crystal	space group	method	remark	energy of mixing from Mg2RhAl3 and Mg2RhIn3 in the R-3m structure [meV/atom]
In<sub>2</sub>AlRhMg<sub>2</sub>	C2/m, no. 12	PET-MAD-S 1.6 (machine-learned potential)	doubtful: the cell and its end members may not have kept one structure	15.89